First-principles data

With r2SCAN+rVV10 fit to orders, we obtain for tetragonal CrSeI (I4₁md) a spin-wave bandwidth (total-energy mapping method) of 121 meV, a Curie-Weiss temperature from energy mapping of 444 K, a T_C^MFA (total-energy mapping) of 444 K and a spin-wave stiffness constant from a fit to the energies of magnetic configurations of 177 meV Å².